Calculated properties

| crystal | space group | method | result |
|---|---|---|---|
| K₃TiCl₇ | Cm | r2SCAN+rVV10 | volume of the unit cell 624.1 Å³; number of formula units Z 2 |
| TiSnO4 | P21/c | r2SCAN+rVV10 | conventional cell volume 134.2 Å³; number of formula units Z 2; volume per atom 11.18 Å³ |
| HfCrN2 | P-3m1 | DFT (r2SCAN) | unit cell volume 42.36 Å³; number of formula units Z 1 |
| YGaAl₂N₄ | P4̄2m | DFT-PBEsol | unit cell volume (8 atoms) 99.02 Å³; volume per atom 12.38 Å³ |
| Nb | - | DFT (r2SCAN) | unit cell volume 36.05 Å³; number of atoms in the cell 2; volume per atom 18.03 Å³ |
| beta-FeB | Pnma | PBE0 | cell volume (8 atoms) 70.64 Å³; volume per atom 8.830 Å³ |
| perovskite HoCoO₃ | - | vdW-DF2 | volume of the unit cell (Z = 4) 221.6 Å³ |
| La4Zn4SiGe3 | Imm2 | DFT-PBEsol | unit cell volume 532.1 Å³; number of atoms in the cell 24 |
| ZrCuHg₂ | F4̄3m | DFT-PBEsol | unit-cell volume 291.1 Å³; number of atoms in the cell 16 |
| Sc₂Rh₄ZnIn | R3̄m | DFT-PBEsol | unit-cell volume (hexagonal axes) 367.2 Å³; number of formula units Z 3 |
| UFeSi2 | P21/m | DFT-PBE | unit cell volume (8 atoms) 127.5 Å³; volume per atom 15.94 Å³ |
| RbNa₂BO₃ | Pmmn | DFT (r2SCAN) | conventional cell volume 207.8 Å³; number of atoms in the cell 14 |